Computed values

[r2SCAN] TaW (Cmme): hull distance = 63 meV/atom, E_coh = 8.01 eV per atom, D(EF) = 0.68 per eV per atom, band-structure Sommerfeld coefficient γ_band = 3.22 mJ/(mol K²), density = 17.98 g/cm^3, formation enthalpy with spin-orbit coupling = -0.040 eV per atom
[r²SCAN, harmonic] aluminium titanate (Al2TiO5) (P-1): S_vib(298 K, r2SCAN) = 97.6 J/(mol K), max. phonon frequency at q = 0 (r2SCAN, without NAC) = 827 cm-1, r2SCAN most negative phonon frequency (0 if no imaginary modes) = 0 cm-1, r2SCAN-calculated lowest optical vibrational frequency at Γ (minus sign for imaginary modes) = 195 cm-1, average phonon frequency ⟨ω⟩ calculated with r2SCAN = 462 cm-1, r2SCAN ZPE = 86.0 meV/atom; vs measured: Al2TiO5 (Cmcm): standard entropy 109.7 J/(mol K) (298 K)
[r2SCAN] Ho(CH3ON)2(HCO2)3 (C2): constant-volume heat capacity (Cv, 50 K) = 72 J/(mol K), constant-volume heat capacity (Cv, 100 K) = 168 J/(mol K), constant-volume heat capacity (Cv, 200 K) = 250 J/(mol K), constant-volume heat capacity (Cv, 298 K) = 300 J/(mol K), constant-volume heat capacity (Cv, 600 K) = 418 J/(mol K), constant-volume heat capacity (Cv, 1000 K) = 503 J/(mol K)
[r²SCAN+rVV10] RbGdCuTe3 (Cmcm): hull distance = 52 meV/atom, E_coh = 3.86 eV per atom, D(EF) = 0.66 per eV per atom, band-structure Sommerfeld coefficient γ_band = 9.30 mJ/(mol K²), density = 5.83 g/cm^3, formation enthalpy with spin-orbit coupling = -1.068 eV per atom